{"formula": "Ba2PdAg3Sn4", "sg": "P-4m2, tetragonal", "xc": "DFT-r2SCAN", "Pd quadrupolar coupling constant CQ (absolute value) [MHz]": 43.8, "highest zero-field quadrupole resonance frequency of the Pd nuclei [MHz]": 13.2}
{"formula": "CsCuZrS3", "sg": "Cmcm, orthorhombic", "xc": "DFT-r2SCAN", "B0 [GPa]": 44}
{"formula": "Sc4GaAs5", "sg": "Imm2, orthorhombic", "case": "on the lattice of In4GaAs5", "xc": "OFR2", "calculated smallest direct gap [eV]": 1.582}
{"formula": "ZrCu4Ag", "sg": "F-43m, cubic", "case": "isolated Al solute atom", "xc": "DFT-r2SCAN", "remark": "it replaces Cu", "E_sol at the solubility limit [eV]": 0.09, "solute misfit volume [Å³ per solute atom]": 3.1}
{"formula": "PbNb2O6", "sg": "P-31m", "xc": "G0W0@r2SCAN, with spin-orbit coupling where it matters, at 300 K", "DOS mass of holes mdh from G0W0 quasiparticle bands [m_0]": 0.60}
{"formula": "Li2MnSnO4", "sg": "I-4m2", "xc": "r2SCAN+U", "maximum spin moment within an atomic sphere [Bohr magnetons]": 4.17}
{"formula": "Sc4MoSi3", "sg": "I4/mcm, tetragonal", "xc": "DFT-r2SCAN", "reflectivity at 450 nm [%]": 46, "reflectivity at 550 nm [%]": 46, "reflectivity at 633 nm [%]": 47, "reflectivity at 650 nm [%]": 47}
{"formula": "InAl2P3", "sg": "Cc, monoclinic", "case": "Si incorporated on the Al sublattice, site 4a at 0.0 0.42 1", "xc": "r2SCAN with HSE06 band edges", "charge-state transition level (0/+) referenced to the VBM [eV]": 2.28, "charge-state transition level (0/+) under the CBM [eV]": 0.04}
{"formula": "Fr2V3O8", "sg": "P4bm", "xc": "r2SCAN+U", "effective density of states for holes at room temperature [cm^-3]": 4e+20, "energy separation to the next valence band of the same spin [eV]": 0.00, "energy spacing ΔE between the α- and β-spin valence-band tops [eV]": 1.93}
{"formula": "CdAl2SnN4", "sg": "Pmn21, orthorhombic", "xc": "r2SCAN+rVV10", "formation energy from the elements [eV atom⁻¹]": -0.77}
{"formula": "wurtzite ZnO", "sg": "P63mc, hexagonal", "case": "complex formed by Al incorporated on the Zn sublattice and a vacant Zn site", "xc": "DFT-r2SCAN", "complex binding energy (Al_Zn⁺ + Vac_Zn⁰ ⇌ (Al_Zn–Vac_Zn)⁺, isolated defects minus complex) [eV]": 0.41, "complex binding energy (Al_Zn⁺ + Vac_Zn⁻ ⇌ (Al_Zn–Vac_Zn)⁰, isolated defects minus complex) [eV]": 0.72, "complex binding energy (Al_Zn⁺ + Vac_Zn²⁻ ⇌ (Al_Zn–Vac_Zn)⁻, isolated defects minus complex) [eV]": 1.09}
{"formula": "antifluorite Mg2C", "case": "+2% uniaxial strain along [111], other dimensions held", "xc": "M06-HF", "calculated smallest direct gap [eV]": 5.982}
{"formula": "chalcopyrite MgGeAs2", "case": "Ni incorporated on the Ge sublattice, 1 in 8", "xc": "DFT-PBEsol", "energy of substitution [eV]": 1.45}
{"formula": "KBeScTe3", "sg": "Cmcm", "xc": "r2SCAN+rVV10", "electron band mass [m_0]": 0.63}
{"formula": "MgAs2", "sg": "I4122", "case": "at 300 K", "xc": "DFT-r2SCAN", "median heat-carrier MFP [nm]": 69, "thermal-conductivity-weighted median phonon group velocity [km/s]": 2.1, "median phonon lifetime (heat-carrying modes) [ps]": 30}
{"formula": "Y3Cu8Zn3", "sg": "Immm, orthorhombic", "xc": "DFT-r2SCAN", "orbital-resolved DOS at EF for Y 4d (eV⁻¹ per Y atom)": 0.95, "orbital-resolved DOS at EF for Cu 3d (eV⁻¹ per Cu atom)": 0.084, "orbital-resolved DOS at EF for Zn 3d (eV⁻¹ per Zn atom)": 0.009}